First-principles data

Cs7B12H12 in Pm-3 (wavelength: 555, thickness: 200) was studied in r²SCAN, where its redness (a*) equals 6, its yellowness (b*) equals 1, its chroma C* equals 6, its solar absorptivity of a planar surface equals 71 %, its visible light transmittance of a film 200 nm thick equals 19 % and its hyperbolic bandwidth equals 0.00 eV.